Sc2Co4BCSi2 (Amm2) | GGA-PBEsol | DOS within ~0.4 eV of E$_F$: 0.489 states/eV per atom | G$_{VRH}$: 124.5 GPa | E$_{VRH}$: 310.6 GPa | maximum zone-centre phonon frequency ω$_{max}$ of the modelled cell: 565.9 1/cm | formation energy referenced to the I4mm phases of ScCo$_2$BSi and ScCo$_2$CSi: -5.686 meV atom⁻¹ | Voigt-Reuss-Hill Poisson ratio ν$_{VRH}$: 0.248
Mg3TiRh4 (P4/mmm), neutral Mg vacancy (site 1 of 3), 32-atom cell | HISS | DOS within ~0.4 eV of E$_F$: 0.349 states/eV per atom
TaWSSe$_3$ (P$\bar{3}$m1), at p = 6 GPa | HSE06+D3(BJ) | DOS within ~0.4 eV of E$_F$: 0.281 states/eV per atom
Ti2WMn3 (P4/mmm), Fe substituting for Mn (8-fold site), 8.33% Fe | MS0 (remark: doubtful: the average over energy may be far from the value at the Fermi level itself, and can even change the other way) | DOS within ~0.4 eV of E$_F$: 0.512 states/eV per atom